{"compound": "CaB4O7", "space_group": "P21/c", "method": "optB86b-vdW", "unit cell volume (Z = 8) [Å³]": 946.6, "volume per atom [Å³]": 9.860}
{"compound": "rock-salt cesium fluoride", "method": "r²SCAN", "unit cell volume [Å³]": 217.5, "number of atoms in the cell": 8}
{"compound": "monoclinic MnFe4Ni5", "space_group": "P2/m, monoclinic", "method": "MACE-MPA-0 (machine-learned potential)", "unit cell volume (10 atoms) [Å³]": 114.7, "volume per atom [Å³]": 11.47}
{"compound": "orthorhombic MgNi5P2", "space_group": "Immm, orthorhombic", "method": "HSE06", "unit cell volume [Å³]": 193.9, "number of atoms in the cell": 16, "volume per atom [Å³]": 12.12}
{"compound": "orthorhombic W3TaSi8", "space_group": "Immm, orthorhombic", "method": "PBEsol", "unit cell volume [Å³]": 326.9, "number of atoms in the cell": 24, "volume per atom [Å³]": 13.62}
{"compound": "tetragonal Hf4AuGa", "space_group": "I422, tetragonal", "method": "HISS", "unit cell volume (Z = 2) [Å³]": 243.4}
{"compound": "RbCuScBr6", "space_group": "P1", "method": "r²SCAN+rVV10", "unit cell volume (9 atoms) [Å³]": 283.0}
{"compound": "antifluorite magnesium germanide", "space_group": "Fm-3m, cubic", "method": "LDA", "unit cell volume (Z = 4) [Å³]": 253.0, "volume per atom [Å³]": 21.08}
{"compound": "orthorhombic CuSiB6", "space_group": "Cmce, orthorhombic", "method": "HSE06", "unit cell volume [Å³]": 567.0, "number of atoms in the cell": 64}
{"compound": "orthorhombic Cu2SiSe3", "space_group": "Imm2, orthorhombic", "method": "HSE06", "unit cell volume [Å³]": 252.5, "number of formula units Z": 2}
{"compound": "Sn2H2Cl4", "space_group": "P21/c", "method": "rVV10", "unit cell volume (16 atoms) [Å³]": 391.4, "volume per atom [Å³]": 24.46}
{"compound": "rhombohedral La3Rh7Ir2", "space_group": "R-3m, rhombohedral", "method": "r²SCAN", "unit cell volume (hexagonal axes) [Å³]": 656.3, "number of formula units Z": 3}
{"compound": "germanium (Ge)", "method": "r²SCAN", "unit cell volume [Å³]": 183.2, "number of atoms in the cell": 8}
{"compound": "trigonal WReS4", "space_group": "P-3m1, trigonal", "method": "PBE+D3(BJ)", "unit cell volume [Å³]": 206.2, "number of atoms in the cell": 12}
{"compound": "orthorhombic VAsO4F", "space_group": "Pmmn, orthorhombic", "method": "r²SCAN+U+rVV10", "unit cell volume [Å³]": 371.6, "number of formula units Z": 4, "volume per atom [Å³]": 13.27}
{"compound": "tetragonal TiGeO4", "space_group": "I-4m2, tetragonal", "method": "LDA", "unit cell volume [Å³]": 128.7, "number of atoms in the cell": 12}
{"compound": "orthorhombic HgGeS", "space_group": "Pmmn, orthorhombic", "method": "PET-OMAD-S+D3(BJ) (machine-learned potential)", "unit cell volume [Å³]": 123.3, "number of atoms in the cell": 6}
{"compound": "KV4O10", "space_group": "Cmcm", "method": "r²SCAN+rVV10", "unit cell volume (Z = 4) [Å³]": 779.4}
{"compound": "cubic PbMgFeH6", "space_group": "F-43m, cubic", "method": "revPBE", "unit cell volume [Å³]": 350.7, "number of formula units Z": 4}
{"compound": "YMn2Al2", "space_group": "I4/mmm", "method": "r²SCAN", "remark": "not the ground state; doubtful", "unit cell volume [Å³]": 193.4, "number of atoms in the cell": 10}
{"compound": "rhombohedral GeSbTe3", "space_group": "R-3, rhombohedral", "method": "LDA", "unit cell volume (hexagonal axes, Z = 6) [Å³]": 902.5}
{"compound": "tetragonal LaPd2SbP", "space_group": "P4/nmm, tetragonal", "method": "PBEsol", "unit cell volume (Z = 2) [Å³]": 198.7, "volume per atom [Å³]": 19.87}
{"compound": "Ta3N5", "space_group": "Cmcm", "method": "revPBE", "unit cell volume [Å³]": 420.2, "number of atoms in the cell": 32}
{"compound": "orthorhombic Al5P2As2Sb", "space_group": "Imm2, orthorhombic", "method": "PET-OMAD-S (machine-learned potential)", "unit cell volume [Å³]": 459.4, "number of formula units Z": 2}